r²SCAN gives ReRh3Be16Al4 in P-43m a total magnetic moment per formula unit of 0.00 μB. r²SCAN predicts that ZrTaCo4 in F-43m has a total magnetic moment per formula unit of 4.94 μB.